Calculated properties

Formula  Symmetry  System  Functional  Result  expt.
Ba4AgTa3O12  Im-3m  -  r2SCAN + spin-orbit coupling  valence-band spin splitting 0.00 meV; valence-band spin-splitting coefficient α 0.00 eV Å; spin-orbit split-off energy of the conduction band 0.30 eV; spin splitting of the conduction band 0.00 meV; spin-splitting coefficient α_CB 0.00 eV Å  -
Sr3AlHO4  I4/mcm  positive charge carriers (holes)  r2SCAN + spin-orbit coupling  peak τ-scaled power factor σS²/τ at 300 K 20 ×10¹⁰ W/(m K² s); peak τ-scaled power factor σS²/τ at 600 K 35 ×10¹⁰ W/(m K² s); peak τ-scaled power factor σS²/τ at 900 K 39 ×10¹⁰ W/(m K² s)  -
IrO(PO4)  C2/c  -  r2SCAN  density of states at the Fermi energy including spin-orbit interaction 0.25 per eV per atom; cohesive energy with SOC 4.94 eV atom⁻¹  -
PrRu4P12  Im-3  -  PBE  orientation-averaged shear modulus G 100 GPa; isotropic Young's modulus 250 GPa; isotropic Poisson ratio ν 0.245; elastic modulus C11 294 GPa; elastic modulus C12 98.7 GPa; elastic modulus C13 98.7 GPa  -
HfTi2Te6  P-31m  (0001) surface, ending in 3 Te over HfTi2  r2SCAN+rVV10  surface formation energy 0.18 J/m2  -
Mg2ZnO3  Cmc21  interstitial H, in the growth that favours it most  r2SCAN with HSE06 band edges  defect formation energy of the +1 charge state for E_F at the valence band edge -1.24 eV; defect formation energy of the -1 charge state for E_F at the valence band edge 6.37 eV  -
Pd5AlSb  P4/mmm  -  r2SCAN  interband contribution to ε_2 at 0.5 eV 9.8; interband contribution to ε_2 at 0.75 eV 30; interband contribution to ε_2 at 1 eV 57; interband contribution to ε_2 at 1.25 eV 66; interband contribution to ε_2 at 1.5 eV 49; interband contribution to ε_2 at 2 eV 27  -
Au2AlSn2  Cmc21  -  r2SCAN  real part ε_1 of the complex permittivity for 633 nm light -7.2; ε_2 at 633 nm 23  -
Cu  Fm-3m  -  SCAN  a-axis length 3.564 angstrom  a = 3.61 Å (fcc, 298 K)
Sc2AgC  R-3m  -  r2SCAN  optical absorption per unit volume of a small spherical particle in water between 400 and 700 nm 21 μm²/μm³; optical absorption per unit volume of a small spherical particle in water between 700 and 1350 nm 8.0 μm²/μm³  -
RbMgVO4  F-43m  -  r2SCAN  mean atomic volume 20.6 Å³ per atom  -
Sm2Pd2Pb  P4/mbm  -  r2SCAN  plasma energy ħω_p 4.0 eV; rms Fermi velocity √⟨v_F²⟩ 0.54 ×10⁶ m/s; Fermi-level density of states g(E_F) summed over spin 0.49 per eV per atom; Eliashberg coupling constant λ 0.41; transport electron-phonon coupling constant 0.45; median phonon energy weighted by α_tr²F(ω)/ω 8.8 meV  -